A vacancy on the As sublattice (VAs) in AsBaFMg [No. 129] was studied in r2SCAN with HSE06 band edges (remark: further charges may be stable), where its zero-phonon line (ZPL) for electron capture at q = +2 equals 1.65 eV, its reorganisation energy λ for electron capture by a centre of charge +2 equals 0.45 eV, its mean phonon energy ħω for electron capture at q = +2 equals 29 meV, its lower bound on the electron–phonon coupling strength (Huang–Rhys S) for electron capture at defect charge +2 equals 15.5, its classical electron capture barrier for charge state +2 equals 0.81 eV and its luminescence peak if a centre of charge +2 captures an electron radiatively equals 1.20 eV. Within r2SCAN+rVV10 with HSE06 band edges, Fe on Mg's site in Mg3Se2S [Cc] (site 4a at 0.0 0.24 0.51) is found to have a zero-phonon line (ZPL) for electron capture at q = +1 of 2.35 eV, a reorganisation energy λ for electron capture by a centre of charge +1 of 0.37 eV, a mean phonon energy ħω for electron capture at q = +1 of 36 meV, a lower bound on the electron–phonon coupling strength (Huang–Rhys S) for electron capture at defect charge +1 of 10.1, a classical electron capture barrier for charge state +1 of 2.69 eV and a luminescence peak if a centre of charge +1 captures an electron radiatively of 1.99 eV. C substituting for O (CO) in MgSO<sub>4</sub>·H<sub>2</sub>O [No. 15] (site 8f at 0.03 0.3 0.1) was studied in r2SCAN with HSE06 band edges, where its zero-phonon line (ZPL) for electron capture at q = 0 equals 3.91 eV and its reorganisation energy λ for electron capture by a centre of charge 0 equals 2.84 eV. Within r2SCAN+rVV10 with HSE06 band edges, Na substituting for Sb (NaSb) in antimonselite (Sb<sub>2</sub>Se<sub>3</sub>) (site 4c at 0.03 0.25 0.17) (remark: further charges may be stable) is found to have a zero-phonon line (ZPL) for electron capture at q = 0 of 0.75 eV and a classical electron capture barrier for charge state 0 of 0.01 eV. Within r2SCAN with HSE06 band edges, a native N interstitial (N<sub>i</sub>) in Ca<sub>5</sub>N<sub>6</sub>Si<sub>2</sub> [No. 12] (remark: further charges may be stable) is found to have a zero-phonon line (ZPL) for electron capture at q = 0 of 2.10 eV, a reorganisation energy λ for electron capture by a centre of charge 0 of 0.97 eV, a mean phonon energy ħω for electron capture at q = 0 of 79 meV, a lower bound on the electron–phonon coupling strength (Huang–Rhys S) for electron capture at defect charge 0 of 12.2, a classical electron capture barrier for charge state 0 of 0.33 eV and a luminescence peak if a centre of charge 0 captures an electron radiatively of 1.14 eV. Within r2SCAN+rVV10 with HSE06 band edges, C substituting for Sb (CSb) in RbSb<sub>2</sub> [No. 12] (site 4i at 0.1 0 0.61) is found to have a ZPL position for hole capture by a center of charge -1 of 0.54 eV, a relaxation energy for hole capture in charge state -1 of 0.32 eV, a mean energy of the phonons coupled to hole capture by a centre of charge -1 of 14 meV, a Huang–Rhys factor (lower bound) for hole capture in the -1 charge state of 22.0 and a classical barrier for nonradiative hole capture in charge state -1 of 0.04 eV. Within r2SCAN with HSE06 band edges, Nb substituting for W (NbW) in double perovskite Ca<sub>3</sub>O<sub>6</sub>W (remark: further charges may be stable) is found to have a zero-phonon line (ZPL) for electron capture at q = 0 of 3.64 eV, a reorganisation energy λ for electron capture by a centre of charge 0 of 1.04 eV, a mean phonon energy ħω for electron capture at q = 0 of 51 meV, a lower bound on the electron–phonon coupling strength (Huang–Rhys S) for electron capture at defect charge 0 of 20.2, a classical electron capture barrier for charge state 0 of 1.63 eV and a luminescence peak if a centre of charge 0 captures an electron radiatively of 2.60 eV. Within r2SCAN with HSE06 band edges, interstitial O in K3NaTh2O6 [C2/c] (remark: further charges may be stable) is found to have a ZPL position for hole capture by a center of charge -2 of 2.75 eV, a relaxation energy for hole capture in charge state -2 of 1.30 eV, a peak photon energy emitted if hole capture by the -2 charge state is radiative of 1.45 eV and a PL band width W(300 K) for hole capture by the -2 state of 0.64 eV. Within r2SCAN+rVV10 with HSE06 band edges, F on Te's site in CuCdAlTe3 [Cm] (site 2a at 0.83 0 0.61) is found to have a zero-phonon line (ZPL) for electron capture at q = +1 of 0.76 eV, a mean phonon energy ħω for electron capture at q = +1 of 7 meV and a classical electron capture barrier for charge state +1 of 0.03 eV. Within r2SCAN+rVV10 with HSE06 band edges, a native Y interstitial (Y<sub>i</sub>) in Se<sub>2</sub>TeY<sub>2</sub> [No. 71] (remark: further charges may be stable) is found to have a ZPL position for hole capture by a center of charge +2 of 1.51 eV, a relaxation energy for hole capture in charge state +2 of 0.25 eV, a mean energy of the phonons coupled to hole capture by a centre of charge +2 of 20 meV, a Huang–Rhys factor (lower bound) for hole capture in the +2 charge state of 12.6, a classical barrier for nonradiative hole capture in charge state +2 of 1.59 eV and a peak photon energy emitted if hole capture by the +2 charge state is radiative of 1.26 eV. Sn on Bi's site in Bi2MgO4 [C2/m] was studied in r2SCAN with HSE06 band edges, where its ZPL position for hole capture by a center of charge -1 equals 1.88 eV, its relaxation energy for hole capture in charge state -1 equals 0.96 eV, its mean energy of the phonons coupled to hole capture by a centre of charge -1 equals 42 meV, its Huang–Rhys factor (lower bound) for hole capture in the -1 charge state equals 22.6, its classical barrier for nonradiative hole capture in charge state -1 equals 0.22 eV and its peak photon energy emitted if hole capture by the -1 charge state is radiative equals 0.92 eV. Within r2SCAN with HSE06 band edges, N substituting for O (NO) in beta-Ba<sub>2</sub>O<sub>4</sub>Ti (site 4e at 0.28 0.01 0.57) (remark: further charges may be stable) is found to have a zero-phonon line (ZPL) for electron capture at q = 0 of 3.20 eV, a reorganisation energy λ for electron capture by a centre of charge 0 of 1.02 eV, a mean phonon energy ħω for electron capture at q = 0 of 59 meV, a lower bound on the electron–phonon coupling strength (Huang–Rhys S) for electron capture at defect charge 0 of 17.4, a classical electron capture barrier for charge state 0 of 1.16 eV and a luminescence peak if a centre of charge 0 captures an electron radiatively of 2.18 eV. Within r2SCAN with HSE06 band edges, Ga substituting for Ge (GaGe) in rutile GeO<sub>2</sub> (remark: further charges may be stable) is found to have a zero-phonon line (ZPL) for electron capture at q = 0 of 3.07 eV, a reorganisation energy λ for electron capture by a centre of charge 0 of 1.04 eV, a mean phonon energy ħω for electron capture at q = 0 of 64 meV, a lower bound on the electron–phonon coupling strength (Huang–Rhys S) for electron capture at defect charge 0 of 16.2, a classical electron capture barrier for charge state 0 of 0.99 eV and a luminescence peak if a centre of charge 0 captures an electron radiatively of 2.03 eV. Within r2SCAN+rVV10 with HSE06 band edges, Mn substituting for Hg (MnHg) in BaHgSe<sub>2</sub> [No. 26] (site 2b at 0.5 0.14 0.51) is found to have a zero-phonon line (ZPL) for electron capture at q = +1 of 1.22 eV. Within r2SCAN with HSE06 band edges, vanadium substituting for Zr in Cu<sub>4</sub>S<sub>16</sub>Zr<sub>7</sub> [No. 160] (site 9b at 0.16 0.84 0.39) is found to have a ZPL position for hole capture by a center of charge -1 of 0.70 eV, a relaxation energy for hole capture in charge state -1 of 0.22 eV, a mean energy of the phonons coupled to hole capture by a centre of charge -1 of 21 meV, a Huang–Rhys factor (lower bound) for hole capture in the -1 charge state of 10.6, a classical barrier for nonradiative hole capture in charge state -1 of 0.27 eV and a peak photon energy emitted if hole capture by the -1 charge state is radiative of 0.48 eV. Within r2SCAN with HSE06 band edges, Mg substituting for Lu (MgLu) in Ge<sub>2</sub>Lu<sub>2</sub>O<sub>7</sub> [No. 2] (site 2i at 0.23 0.45 0.24) (remark: further charges may be stable) is found to have a zero-phonon line (ZPL) for electron capture at q = 0 of 3.92 eV, a reorganisation energy λ for electron capture by a centre of charge 0 of 1.21 eV, a mean phonon energy ħω for electron capture at q = 0 of 57 meV, a lower bound on the electron–phonon coupling strength (Huang–Rhys S) for electron capture at defect charge 0 of 21.4, a classical electron capture barrier for charge state 0 of 1.52 eV and a luminescence peak if a centre of charge 0 captures an electron radiatively of 2.71 eV. Within r2SCAN with HSE06 band edges, Mg substituting for Y (MgY) in orthorhombic F<sub>3</sub>Y [No. 62] (remark: further charges may be stable) is found to have a zero-phonon line (ZPL) for electron capture at q = 0 of 7.67 eV, a reorganisation energy λ for electron capture by a centre of charge 0 of 2.73 eV, a mean phonon energy ħω for electron capture at q = 0 of 55 meV, a lower bound on the electron–phonon coupling strength (Huang–Rhys S) for electron capture at defect charge 0 of 50.0, a classical electron capture barrier for charge state 0 of 2.23 eV and a luminescence peak if a centre of charge 0 captures an electron radiatively of 4.94 eV. Within r2SCAN+rVV10 with HSE06 band edges, In substituting for Cd (InCd) in CsNiCl3-type Br<sub>3</sub>CdCs (remark: further charges may be stable) is found to have a ZPL position for hole capture by a center of charge -1 of 2.62 eV, a relaxation energy for hole capture in charge state -1 of 1.16 eV, a mean energy of the phonons coupled to hole capture by a centre of charge -1 of 13 meV, a Huang–Rhys factor (lower bound) for hole capture in the -1 charge state of 92.2, a classical barrier for nonradiative hole capture in charge state -1 of 0.46 eV and a peak photon energy emitted if hole capture by the -1 charge state is radiative of 1.46 eV. Cl substituting for O (ClO) in O<sub>5</sub>Ta<sub>2</sub> [No. 8] (site 2a at 0.59 0 0.37) was studied in r2SCAN with HSE06 band edges (remark: further charges may be stable), where its ZPL position for hole capture by a center of charge 0 equals 4.03 eV, its relaxation energy for hole capture in charge state 0 equals 0.89 eV, its mean energy of the phonons coupled to hole capture by a centre of charge 0 equals 74 meV, its Huang–Rhys factor (lower bound) for hole capture in the 0 charge state equals 12.0, its classical barrier for nonradiative hole capture in charge state 0 equals 2.75 eV and its peak photon energy emitted if hole capture by the 0 charge state is radiative equals 3.13 eV. Tb substituting for Na (TbNa) in NASICON NaO<sub>12</sub>P<sub>3</sub>Sn<sub>2</sub> [No. 167] was studied in r2SCAN with HSE06 band edges (remark: further charges may be stable), where its ZPL position for hole capture by a center of charge 0 equals 2.68 eV, its relaxation energy for hole capture in charge state 0 equals 1.39 eV, its mean energy of the phonons coupled to hole capture by a centre of charge 0 equals 64 meV, its classical barrier for nonradiative hole capture in charge state 0 equals 0.30 eV, its peak photon energy emitted if hole capture by the 0 charge state is radiative equals 1.29 eV and its PL band width W(300 K) for hole capture by the 0 state equals 0.76 eV. Within r2SCAN with HSE06 band edges, N substituting for O (NO) in GeMgO<sub>6</sub>Te [No. 163] is found to have a ZPL position for hole capture by a center of charge -1 of 3.17 eV, a relaxation energy for hole capture in charge state -1 of 1.16 eV, a mean energy of the phonons coupled to hole capture by a centre of charge -1 of 67 meV, a Huang–Rhys factor (lower bound) for hole capture in the -1 charge state of 17.2, a classical barrier for nonradiative hole capture in charge state -1 of 0.88 eV and a peak photon energy emitted if hole capture by the -1 charge state is radiative of 2.01 eV. Within r2SCAN with HSE06 band edges, N substituting for O (NO) in monoclinic AlGaO<sub>3</sub> [No. 12] (site 4i at 0.5 0 0.24) is found to have a ZPL position for hole capture by a center of charge -1 of 3.14 eV, a relaxation energy for hole capture in charge state -1 of 1.09 eV, a mean energy of the phonons coupled to hole capture by a centre of charge -1 of 66 meV, a Huang–Rhys factor (lower bound) for hole capture in the -1 charge state of 16.4, a classical barrier for nonradiative hole capture in charge state -1 of 0.97 eV and a peak photon energy emitted if hole capture by the -1 charge state is radiative of 2.06 eV. Within r2SCAN+rVV10 with HSE06 band edges, interstitial H (H<sub>i</sub>) in MoTe<sub>2</sub> [No. 187] is found to have a ZPL position for hole capture by a center of charge 0 of 0.99 eV, a relaxation energy for hole capture in charge state 0 of 0.07 eV, a peak photon energy emitted if hole capture by the 0 charge state is radiative of 0.93 eV and a PL band width W(300 K) for hole capture by the 0 state of 0.14 eV. Ca substituting for B (CaB) in h-BN was studied in r2SCAN+rVV10 with HSE06 band edges, where its zero-phonon line (ZPL) for electron capture at q = 0 equals 3.02 eV, its reorganisation energy λ for electron capture by a centre of charge 0 equals 0.55 eV, its luminescence peak if a centre of charge 0 captures an electron radiatively equals 2.47 eV and its free-to-bound emission linewidth at 300 K (electron capture in charge state 0) equals 0.60 eV. Within r2SCAN with HSE06 band edges, F substituting for O (FO) in Li<sub>2</sub>O<sub>13</sub>Ti<sub>6</sub> [No. 12] (site 4i at 0.16 0 0.9) (remark: further charges may be stable) is found to have a ZPL position for hole capture by a center of charge 0 of 3.87 eV, a relaxation energy for hole capture in charge state 0 of 0.78 eV, a mean energy of the phonons coupled to hole capture by a centre of charge 0 of 88 meV, a Huang–Rhys factor (lower bound) for hole capture in the 0 charge state of 8.9, a classical barrier for nonradiative hole capture in charge state 0 of 3.08 eV and a peak photon energy emitted if hole capture by the 0 charge state is radiative of 3.09 eV. Cl substituting for O (ClO) in GeLi<sub>2</sub>O<sub>3</sub> [No. 36] (site 8b at 0.15 0.18 0.4) was studied in r2SCAN with HSE06 band edges, where its ZPL position for hole capture by a center of charge -1 equals 3.73 eV, its relaxation energy for hole capture in charge state -1 equals 1.41 eV, its mean energy of the phonons coupled to hole capture by a centre of charge -1 equals 54 meV, its Huang–Rhys factor (lower bound) for hole capture in the -1 charge state equals 26.0, its classical barrier for nonradiative hole capture in charge state -1 equals 0.95 eV and its peak photon energy emitted if hole capture by the -1 charge state is radiative equals 2.32 eV. Within r2SCAN with HSE06 band edges, F substituting for O (FO) in O<sub>6</sub>WY<sub>2</sub> [No. 19] (site 4a at 0.08 0.84 0.03) is found to have a ZPL position for hole capture by a center of charge 0 of 4.10 eV, a relaxation energy for hole capture in charge state 0 of 0.97 eV, a mean energy of the phonons coupled to hole capture by a centre of charge 0 of 81 meV, a Huang–Rhys factor (lower bound) for hole capture in the 0 charge state of 12.0, a classical barrier for nonradiative hole capture in charge state 0 of 2.52 eV and a peak photon energy emitted if hole capture by the 0 charge state is radiative of 3.13 eV. Within r2SCAN with HSE06 band edges, Co on Ga's site in GaVO4 [C2/m] (remark: further charges may be stable) is found to have a zero-phonon line (ZPL) for electron capture at q = +1 of 2.42 eV, a reorganisation energy λ for electron capture by a centre of charge +1 of 0.51 eV, a mean phonon energy ħω for electron capture at q = +1 of 86 meV, a lower bound on the electron–phonon coupling strength (Huang–Rhys S) for electron capture at defect charge +1 of 5.9 and a luminescence peak if a centre of charge +1 captures an electron radiatively of 1.91 eV. O substituting for F (OF) in F<sub>6</sub>SrZr [No. 67] (site 8m at 0 0.08 0.15) was studied in r2SCAN with HSE06 band edges, where its zero-phonon line (ZPL) for electron capture at q = 0 equals 5.20 eV, its reorganisation energy λ for electron capture by a centre of charge 0 equals 2.20 eV, its mean phonon energy ħω for electron capture at q = 0 equals 42 meV, its lower bound on the electron–phonon coupling strength (Huang–Rhys S) for electron capture at defect charge 0 equals 52.5 and its luminescence peak if a centre of charge 0 captures an electron radiatively equals 3.00 eV. Within DFT-HSE06, Na on C's site in C [Fd-3m] is found to have a ZPL position for hole capture by a center of charge -1 of 3.38 eV, a relaxation energy for hole capture in charge state -1 of 0.10 eV, a mean energy of the phonons coupled to hole capture by a centre of charge -1 of 102 meV, a classical barrier for nonradiative hole capture in charge state -1 of 27.69 eV, a peak photon energy emitted if hole capture by the -1 charge state is radiative of 3.28 eV and a PL band width W(300 K) for hole capture by the -1 state of 0.24 eV. Interstitial H (H<sub>i</sub>) in Mg<sub>2</sub>O<sub>4</sub>Ti [No. 91] was studied in r2SCAN with HSE06 band edges, where its ZPL position for hole capture by a center of charge 0 equals 3.97 eV, its relaxation energy for hole capture in charge state 0 equals 1.07 eV, its mean energy of the phonons coupled to hole capture by a centre of charge 0 equals 75 meV, its Huang–Rhys factor (lower bound) for hole capture in the 0 charge state equals 14.2, its classical barrier for nonradiative hole capture in charge state 0 equals 1.96 eV and its peak photon energy emitted if hole capture by the 0 charge state is radiative equals 2.90 eV. Within DD-RSH-CAM, Cd on Ga's site in wurtzite GaN [P63mc] is found to have a zero-phonon line (ZPL) for electron capture at q = 0 of 2.61 eV and a mean phonon energy ħω for electron capture at q = 0 of 58 meV.